{"formula": "Ir3Zn22", "sg": "C2/m", "xc": "r2SCAN", "occupation n_5d per Ir atom": 8.6, "Ir 5d-band center vs. E_F (occupied states) [eV]": -3.03, "occupation n_3d per Zn atom": 10, "Zn 3d-band center vs. E_F (occupied states) [eV]": -7.69}
{"formula": "CaYTeSe", "sg": "R3m, No. 160", "xc": "r2SCAN+rVV10", "perceptual lightness L*": 40, "color coordinate a*": 3, "b* value": -14, "metric chroma C*_ab": 15}
{"formula": "zinc oxide", "case": "interstitial He (Heᵢ) diffusion, q=0", "xc": "HSE06", "migration energy along [0 0 1] [eV]": 0.93}
{"formula": "CdCo₃Al₂", "sg": "P4/mmm, No. 123", "xc": "PBEsol", "frequency of the lowest Γ-point optical mode (negative values denote imaginary frequencies) [1/cm]": 125.8, "phonon-induced electrical resistivity parallel to the basal plane at 300 K [uOhm cm]": 7.710, "phonon-limited resistivity along the c axis at 300 K [uOhm cm]": 11.24, "λ_ep": 0.102, "electron mean free path λ (300 K) [nm]": 19.36}